First-principles data

Compound  Symmetry  Theory  Remark  Result
TaB2 contact on In2AsP(110)  -  r2SCAN with HSE06 band edges  this method failed a lab check: a barrier's change between two contacts on one III–V crystal; this method failed a lab check: a barrier's change between two nitrides or other such compounds on Si or Ge  electron injection barrier 0.15 eV; hole injection barrier 0.60 eV
Mg6Ir2Pt  P-3m1  r2SCAN meta-GGA  metallic, and in good metals electrons carry most of the heat  Pugh's ratio B/G 1.96; longitudinal sound velocity 4.46 km s⁻¹; shear-wave speed cs 2.46 km s⁻¹; Debye sound velocity vD 2.74 km s⁻¹; Debye temperature 321 K; κ_min 0.81 W/mK
SrMgIr2Si  P4/nmm, tetragonal  r2SCAN meta-GGA  -  bulk resistivity at room temperature 12.0 uOhm cm
VN on AlGaN2(000-1)  -  r2SCAN with HSE06 band edges  this method failed its lab check  electron injection barrier 2.10 eV; hole injection barrier 2.09 eV